Rb2AuF (R-3m, no. 166); SevenNet-l3i5 (machine-learned potential); lowest optical phonon frequency at Γ (imaginary shown as negative): 45.97 cm-1
Be4CdTe5 (I-4m2, no. 119), +0.8% uniaxial strain along [001]; GFN1-xTB (tight binding); lowest optical phonon frequency at Γ (imaginary shown as negative): 47.34 cm-1
CrB (chromium monoboride) (Cmcm, no. 63), +1.5% shear strain between [001] and [010]; CHGNet 0.3.0 (machine-learned potential); lowest optical phonon frequency at Γ (imaginary shown as negative): 138.9 cm-1
NiAs-type niobium(II) sulfide (P6_3/mmc, no. 194), +2% uniaxial strain along [1-100], other dimensions held; HISS; lowest optical phonon frequency at Γ (imaginary shown as negative): 153.7 cm-1